DFT results

monoclinic AgAuP$_{3}$ (space group C2/m) by r2SCAN -> rms displacement at 298 K (P, a) 0.088 Å, rms displacement at 298 K (P, b) 0.097 Å, rms displacement at 298 K (P, c) 0.091 Å
TiSn9O20 (space group C2/m), Nb on Ti's site by r²SCAN with HSE06 band edges (remark: further charges may be stable; Its formation energy is below zero at every Fermi level, so either the crystal takes up this defect in bulk, or a competing phase that would limit it isn't listed) -> transition level above valence band (+1/0) 2.64 eV
trigonal NiRuSbO$_{6}$ (space group P$\bar{3}$1c), calculated at 600 K by r²SCAN+U -> cubic forces at classical thermal displacements percent of harmonic 18, four phonon percent of heat carrying phonons scattering 9, tunnelling percent of conductivity 8
monoclinic Fe$_{2}$P$_{3}$S (space group Pm) by r2SCAN (remark: metallic, and in good metals electrons carry most of the heat) -> bulk over shear modulus 1.14, longitudinal sound speed 8.32 km/s, transverse sound speed 5.30 km/s, mean sound speed 5.82 km/s, Debye temperature 737 K, minimum lattice thermal conductivity 1.9 W/(m K)
tetragonal Sr$_{2}$Cu$_{2}$HgO$_{2}$Se$_{2}$ (space group I4/mmm) by r2SCAN -> density of states within about 0.2 eV of the Fermi level 0.049 states/eV per atom
cubic Ra$_{2}$YBiO$_{6}$ (space group Fm$\bar{3}$m) by r2SCAN -> energy of formation -2.62 eV per atom
trigonal BaMn$_{2}$P$_{2}$ (space group P$\bar{3}$m1) by PBEsol+DMFT -> largest lasting moment of a d shell in the paramagnet 2.040 μB, largest instantaneous moment of a d shell 2.691 μB
tetragonal Co$_{2}$Al (space group P4/mmm) by r2SCAN -> bulk modulus 183 GPa
tetragonal Nb$_{4}$Mn (space group I4/m), (001) in-plane biaxial strain of +3% by PBEsol -> lowest optical phonon at the zone centre (negative if imaginary) 149.5 cm⁻¹
LaAsO4 (space group I41/amd) by r²SCAN+rVV10 -> energy of formation -2.64 eV per atom [measured: LaAsO4 (P21/c): formation enthalpy -1556.9 kJ/mol (298 K)]
monoclinic Mn$_{2}$TeSe$_{3}$ (space group Pm) by r²SCAN+rVV10 -> site moments (Te) -0.26 μB
cubic ZrFe$_{4}$Pd (space group F$\bar{4}$3m) by r2SCAN -> magnetisation 1.35 T, spin polarisation at Fermi level -73 %